Simulation summary

[r²SCAN on a learned potential's paths] TiZr₂N (No. 71), N diffusion via vacancies, path: the easiest that leads in all three directions: migration barrier in all three directions = 2.55 eV
[rev-vdW-DF2] ordered Mo₀.₅W₀.₅SSe (No. 10): hole mass (harmonic mean over directions) = 0.877 m_e, shear modulus (Hill average) = 38.08 GPa, Young's modulus (Hill average) = 92.30 GPa, highest zone-centre vibration of the computed cell = 419.6 cm⁻¹, median energy of the optical transitions = 3.861 eV, energy of mixing from WSSe and MoSSe in the Pnnm structure = -1.975 meV/atom
[r²SCAN+U] MnZn₂MgO₄ (No. 121): Neel temperature = 5.3 K, mean field temperature = 13 K, Curie Weiss temperature = -3.7 K, magnon bandwidth = 1.7 meV, fastest magnon speed = 0.59 km/s
[hybrid DFT (HSE06)] hafnon (HfSiO₄), H at an interstitial site: transition level above valence band (+1/-1) = 4.69 eV, transition level below conduction band (+1/-1) = 2.54 eV
[r²SCAN with HSE06 band edges] ordered In₀.₂₅Al₀.₇₅P (No. 215), P vacancy defect: unpaired electrons (charge +3) = 0.00, unpaired electrons (charge +1) = 0.00, unpaired electrons (charge 0) = 1, unpaired electrons (charge -1) = 0.00, unpaired electrons (charge -2) = 1
[r²SCAN+rVV10] InF₃(0001)/SrCaSn(001): work of separation = 2.21 J/m², shortest distance across = 2.21 Å, interface dipole = 2.32 eV
[r²SCAN+rVV10] P42/mnm ZnF2(100) on F-43m ZnSe(110): work of separation = 0.660 J/m², shortest distance across = 1.97 Å, interface dipole = 0.261 eV
[DFT (r2SCAN)] V2FePtNi4Pd4 (P1): net moment = 0.6 μB/atom
[DFT (PBEsol)] BiPb₂YO₆ (No. 12): bulk modulus = 121 GPa
[DFT (r2SCAN)] GdAl2Si2 (P-3m1) (remark: metallic, and in good metals electrons carry most of the heat): bulk over shear modulus = 1.83, longitudinal sound speed = 5.66 km/s, transverse sound speed = 3.18 km/s, mean sound speed = 3.54 km/s, Debye temperature = 387 K, minimum lattice thermal conductivity = 0.90 W/(m K)
[r²SCAN+U and HSE06] Na6MnO4 (P63mc): static permittivity = 9
[r²SCAN+U] FeTiP₂O₈ (No. 1): electron density of states mass = 15 m_e, effective density of conduction states at 300 K = 1.5e+21 per cm³, distance to the next conduction band of its spin = 0.00 eV, hole density of states mass = 19 m_e, effective density of valence states at 300 K = 2e+21 per cm³, distance to the next valence band of its spin = 1.32 eV
[DFT (r2SCAN)] SnCs₂F₆ (No. 164): static permittivity = 6
[DFT (r2SCAN)] Pb₃Pd₂RhCe₂La (No. 38): electrons per atom (filled shells, Ce 4f) = 1.2, band centre from the Fermi level (filled shells, Ce 4f) = -0.27 eV, electrons per atom (filled shells, Rh 4d) = 8.4, band centre from the Fermi level (filled shells, Rh 4d) = -2.16 eV, electrons per atom (filled shells, Pd 4d) = 9.2, band centre from the Fermi level (filled shells, Pd 4d) = -3.33 eV
[DFT (r2SCAN)] MnMgLaSi₂ (No. 119): resistivity times mean free path along worst axis = 34.1 ×10⁻¹⁶ Ω m², spin polarisation of current = 5 %
[DFT (r2SCAN)] Al₆Ni₅ (No. 71): permittivity at 633 nm (ε1) = -1.5, permittivity at 633 nm (ε2) = 8.2
[DFT (r2SCAN)] Cu₆Pt₁₂Ni (No. 148): field gradient's asymmetry (Ni) = 0.00, field gradient Vzz (Cu) = 0.86 ×10²¹ V/m², field gradient's asymmetry (Cu) = 0.83
[HSE03] CaMgPH (R-3m), +1% biaxial strain in the (11-20) plane: volume = 19 Å³/atom
[DFT (r2SCAN)] Au₂Sc₂Sr₃O₅Se₂ (No. 139): lowest optical phonon at the zone centre (negative if imaginary) = -71.43 cm⁻¹
[DFT (r2SCAN)] Sc2Pt2GeSi3 (Cm): states at Fermi level with spin-orbit coupling = 0.25 per eV per atom
[AM05] AgRbSi₂ (No. 123): mean electron mass = 0.55 m_e
[r²SCAN + SOC] Co₄Mn (No. 87): orbital moments (spins along c, Co) = 0.073 μB, orbital moments (spins along a, Co) = 0.073 μB
[DFT (r2SCAN)] Ti4AlC2Bi (P-6m2): plasma frequency = 4.09 eV, rms Fermi velocity = 4.97 ×10⁵ m/s, resistivity times mean free path = 15.5 ×10⁻¹⁶ Ω m², lowest plasma frequency = 1.91 eV, highest plasma frequency = 4.82 eV, resistivity times mean free path along best axis = 11.4 ×10⁻¹⁶ Ω m²
[N12] Mg₄PAsI₂ (No. 10) (remark: doubtful): mean electronic relative permittivity = 8.194, long-wavelength refractive index (mean over directions) = 2.862